Computed values

r²SCAN+rVV10 gives molybdenum borocarbide in Cmcm, orthorhombic a volume of the unit cell (Z = 4) of 164.5 Å³.
GGA-PBEsol predicts that Mg3Cd3P4 in P-42m, tetragonal has a volume of the unit cell of 221.4 Å³ and a number of formula units Z of 1.